cubic diamond (C), divacancy (V2) (V_C–V_C)
functional: HSE06 hybrid DFT
(−1/−2) CTL above the VBM: 3.07 eV
(−1/−2) CTL below the CBM: 2.24 eV